Q: What does PBE+D3(BJ) give for a freestanding sheet of CdGeI6 (space group P312) (4 monolayers) (remark: doubtful)?
A: The work function is 5.98 eV.

Task: estimate the AM05 result for a freestanding sheet of HfSTe.
Answer: work function 4.67 eV

Task: estimate the PBE result for a freestanding sheet of ordered ZrSeTe0.5S0.5 (remark: doubtful).
Answer: work function 5.05 eV

Task: estimate the r2SCAN result for ThV2Si2 (001) (space group I4/mmm).
Answer: work function 2.75 eV